{"formula": "tetragonal BaScS2F", "sg": "P4/mmm, no. 123", "xc": "r2SCAN", "Ba c-axis RMS displacement at 298 K [Å]": 0.091, "square root of the mean-square displacement (MSD) of Ba along an axis normal to c at 298 K [Å]": 0.118, "Sc c-axis RMS displacement at 298 K [Å]": 0.070, "square root of the mean-square displacement (MSD) of Sc along an axis normal to c at 298 K [Å]": 0.079, "S c-axis RMS displacement at 298 K [Å]": 0.116, "square root of the mean-square displacement (MSD) of S along an axis normal to c at 298 K [Å]": 0.085}